According to r²SCAN+rVV10, C14H12CuN4O4 (C2/c) has a N 2p orbital occupancy per atom of 3.7, an occupied N 2p band centre relative to the VBM of -5.88 eV, a H 1s orbital occupancy per atom of 0.7 and an occupied H 1s band centre relative to the VBM of -7.19 eV. According to r2SCAN, AuIn6Ge2 (P-62m) has an Au 5d orbital occupancy per atom of 9.5, an occupied Au 5d band center relative to the Fermi level of -5.29 eV, an In 5s orbital occupancy per atom of 1.3, an occupied In 5s band center relative to the Fermi level of -4.65 eV, an In 5p orbital occupancy per atom of 1.7 and an occupied In 5p band center relative to the Fermi level of -4.13 eV.